[HSE] GaZnIr(10-10) slab [P-62m, no. 189], film 8.2 angstroms in thickness: calculated band gap = 0.00 eV